DFT results

| crystal | symmetry | theory | C_abs/V of a small sphere in water (400–700 nm) [μm²/μm³] | C_abs/V of a small sphere in water (700–1350 nm) [μm²/μm³] |
|---|---|---|---|---|
| BaCaLa2Rh | P4/mmm | DFT (r2SCAN) | 26 | 7.5 |
| Co3Zn2 | R-3m | DFT (r2SCAN) | 14 | 3.5 |
| Ti4NbIr3 | Pmmm | DFT (r2SCAN) | 11 | 3.1 |
| Mg14ZrCu | P-6m2 | DFT (r2SCAN) | 11 | 2.4 |
| HfTiCSe | P6_3mc | DFT (r2SCAN) | 19 | 6.1 |
| YIrGa5 | P4/mmm | DFT (r2SCAN) | 15 | 5.3 |
| Mg6AlSn | Amm2 | DFT (r2SCAN) | 5.7 | 1.5 |
| Y4Mg3Co | P4/mmm | DFT (r2SCAN) | 21 | 7.1 |
| ScPtAg2 | I4/mmm | DFT (r2SCAN) | 12 | 6.0 |
| W2Ru3Ir3 | Pm | DFT (r2SCAN) | 5.7 | 3.0 |
| ErFe4Al9Si6 | P4_2/nmc | DFT (r2SCAN) | 7.5 | 2.6 |
| LaPt3Al2 | Cmcm | DFT (r2SCAN) | 17 | 5.1 |